First-principles data

Formula & Space group & System & Theory & Remark & Result \\
\hline
Sc$_{2}$CuZn intermetallic & P4/mmm & - & r²SCAN & - & imaginary part of the interband dielectric function at 3 eV 9.7; imaginary part of the interband dielectric function at 5 eV 8.4 \\
PdNiSn$_{6}$ intermetallic & P-1 & - & PET-OMat-S (machine-learned potential) & without LO-TO splitting & maximum zone-center phonon frequency (no LO-TO splitting) 222 cm⁻¹ \\
Nb$_{6}$ZnSn intermetallic & Cmmm & - & r²SCAN & - & imaginary part of the interband dielectric function at 0.5 eV 62; imaginary part of the interband dielectric function at 0.75 eV 52; imaginary part of the interband dielectric function at 1 eV 49; imaginary part of the interband dielectric function at 1.25 eV 43; imaginary part of the interband dielectric function at 1.5 eV 38; imaginary part of the interband dielectric function at 2 eV 31 \\
SrLuPt2Ga2 & P-3m1 & - & r²SCAN & - & formation energy from the elements -1.1 eV atom⁻¹ \\
chalcopyrite As$_{2}$MgSn & - & - & ensemble Monte Carlo (on r2SCAN's valleys corrected by HSE06) & - & maximum of the electron velocity–field curve 1.96 10⁷ cm/s; electron ⟨v⟩ over the first 50 nm travelled at F = 100 kV/cm 4.49 10⁷ cm/s; electron v$_{d}$ (100 kV/cm) 0.52 10⁷ cm/s \\
Fm-3m CaF2(111) on P4mm PbTiO3(100), fit 2 & - & - & r2SCAN+rVV10 with HSE06 band edges & - & valence-band offset (film minus the substrate) -3.67 eV; conduction-band offset (film minus the substrate) 2.96 eV \\
S$_{2}$Sb & P-3m1 & - & rev-vdW-DF2 & - & formation energy from the elements -0.1 eV atom⁻¹ \\
Bi$_{2}$MgO$_{6}$(100) (P4$_{2}$/mnm) deposited on AlN(10-10) (P6$_{3}$mc) & - & - & r2SCAN+rVV10 with HSE06 band edges & - & valence-band offset (film minus the substrate) -0.61 eV; conduction-band offset (film minus the substrate) -5.19 eV \\
Th$_{5}$Pb$_{3}$ intermetallic & P6$_{3}$/mcm & - & r²SCAN & - & mean imaginary part of the interband dielectric function from 800 to 2500 nm 36 \\
La(SH)3 & P63/m & - & r²SCAN & - & V$_{zz}$(La) -4.08 ×10²¹ V/m²; asymmetry parameter η of the La EFG tensor 0.00; La quadrupolar coupling magnitude 20.3 MHz; frequency of the uppermost La NQR line 4.36 MHz; V$_{zz}$(H) 2.28 ×10²¹ V/m²; asymmetry parameter η of the H EFG tensor 0.01 \\
Co3CrS4 & P-43m & - & r²SCAN & - & paramagnetic Curie–Weiss temperature -1070 K \\
Ge$_{3}$S$_{2}$SeY$_{6}$ & C2/m & - & r²SCAN & - & elastic constant C$_{11}$ 160 GPa; elastic constant C$_{12}$ 31.5 GPa; elastic constant C$_{13}$ 27.6 GPa; elastic constant C$_{22}$ 129 GPa; elastic constant C$_{23}$ 58.2 GPa; elastic constant C$_{33}$ 134 GPa \\
Mg$_{3}$Ag$_{5}$ intermetallic & P4/mmm & - & r²SCAN & - & DOS(E$_{F}$) 0.28 per eV per atom \\
alpha-LiAlO2 & R-3m & (10-14) surface & r2SCAN+rVV10 & - & depth of the conduction band minimum below the vacuum level in semilocal DFT -1.58 eV; surface IE (semilocal DFT) 6.31 eV \\
VSn intermetallic & Cmmm & - & HSEsol & - & volume 19 Å³/atom \\
C$_{6}$H$_{6}$N$_{4}$S$_{2}$ & P2$_{1}$/c & - & HSE & - & calculated bandgap energy 3.6 eV \\
amorphous boron-carbon-hydrogen (7 at.% B, 74 at.% C and 19 at.% H, 2.886 g/cc) & - & - & r2SCAN+rVV10 & a learned potential made the glass; the glass is under strong stress; this method failed its lab check; its conductivities tend to be low & harmonic Allen-Feldman heat conductivity at 300 K 2.07 W m-1 K-1; thermal diffusivity at 300 K 1.01 mm²/s \\
calcium titanium nitride CaTi$_{3}$N$_{4}$ & P6$_{3}$/mmc & - & r²SCAN & - & lowest plasma energy E$_{p}$ over electric-field directions 3.31 eV; flat-surface solar absorptance 49 %; T$_{vis}$ (daylight, 200 nm thick film) 2 %; optical reflectance for 555 nm light 17 %; variation of reflectance R with polarisation at 555 nm 1 points \\
LaScZn$_{2}$ intermetallic & P4/mmm & - & GGA-PBEsol & without LO-TO splitting & maximum zone-center phonon frequency (no LO-TO splitting) 199 cm⁻¹ \\
YTaO$_{4}$(010) (M′-fergusonite structure) with a Cr(110) overlayer & - & - & r2SCAN+rVV10 & this method failed a lab check: a work of adhesion's change between two substrates & work of separation (WoS) 1.57 J m⁻²; W$_{adh}$ (upper limit 2 × metal surface energy) 1.57 J m⁻²; wetting angle 120 ° \\
LaCrO3 & Pnma & - & r²SCAN & - & net magnetization 0.0 Bohr magnetons per atom \\
As$_{3}$Ga$_{5}$PSb & Imm2 & - & sX-LDA & - & calculated smallest direct gap 0.783 eV \\
Sc2Ni3B6 & Cmmm & - & r²SCAN & - & V$_{zz}$(Sc) -1.29 ×10²¹ V/m²; asymmetry parameter η of the Sc EFG tensor 0.96; Sc quadrupolar coupling magnitude 6.85 MHz; frequency of the uppermost Sc NQR line 1.32 MHz \\
SiBCNH$_{3}$Cl$_{5}$ & P2$_{1}$/m & - & r2SCAN+rVV10 & - & energy separation ΔE to the next valence band 0.01 eV \\